Calculated properties

r2SCAN run on tetragonal Sc4OsGa3 (space group P4/mmm) finished: unscreened Drude plasma frequency ħω_p = 3.34 eV, minimum Drude plasma frequency over polarization directions = 3.08 eV, energy of the lowest plasmon mode = 14.37 eV, opaque-surface solar absorptance α_sol = 46 %, light transmittance τ_v of a 10 nm layer = 16 %, width of the hyperbolic frequency range = 0.00 eV
r2SCAN run on monoclinic Mg3PuZr2N6 (space group C2/m) finished: saturation magnetization = 0.32 T
r2SCAN run on trigonal Ba2TiVS6 (space group P-3m1) finished: average spin moment per V atom including induced moments = 0.63 μ_B
r²SCAN+rVV10 run on orthorhombic InTaF8 (space group Fmm2) finished: net magnetic moment μ = 0.00 μB/atom
PBEsol run on orthorhombic Li2GeSe2Te (space group Imm2) finished: transverse acoustic velocity v_T in polycrystalline form = 1.389 km/s, elastic-constant Debye temperature T_D = 159.1 K
r2SCAN run on monoclinic La3CuAl (space group C2/m) finished: unscreened Drude plasma frequency ħω_p = 2.45 eV, minimum Drude plasma frequency over polarization directions = 2.27 eV, energy of the lowest plasmon mode = 11.56 eV, negative of the ratio of the real to the imaginary part of the permittivity at 633 nm = 0.31, opaque-surface solar absorptance α_sol = 36 %, light transmittance τ_v of a 10 nm layer = 23 %
r2SCAN run on orthorhombic Zr6NbRh5 (space group Immm) finished: CIELAB lightness L* = 80, CIELAB red-green coordinate a* = 2, b* (CIELAB color) = 5, C* = 5
HSE06 run on rhombohedral MgCdZn5O7 (space group R3m) finished: lattice parameter a = 3.269 Å, lattice parameter c = 56.64 Å, ρ_calc = 5.472 g/cm³, ⟨d_NN⟩ = 1.982 Å
r²SCAN+rVV10 run on C10H9BrCuNS (space group P-1) finished: rigidity modulus = 4.6 GPa, elastic modulus (E) = 12.2 GPa, transverse contraction ratio = 0.33, ρ_calc = 2.07 g/cm³, bulk modulus under hydrostatic loading = 11.0 GPa, universal anisotropy index A^U = 4.8
r2SCAN run on kyanite-type Al2GeO5 finished: effective electron mass at 18° to the b* axis = 0.43 m_0, electron effective mass m_e* at 18° from c = 0.44 m_0, electron mass 8° off the a-axis = 0.44 m_0
HSE06+BSE run on cubic Ca6TiO8 (space group Fm-3m) finished: binding energy E_b of the lowest-energy direct exciton = 1.590 eV, photon energy of the first optically allowed exciton resonance = 3.734 eV, refractive index at 589 nm including excitonic effects = 1.962
r²SCAN+SOC run on monoclinic PdVSe4 (space group Cm) finished: m_orb(V) for M ∥ b = -0.020 μ_B